{"compound": "akimotoite (MgSiO3)", "space_group": "R-3", "method": "HSE06+D3", "conventional cell volume (hexagonal axes, Z = 6) [Å³]": 255.9}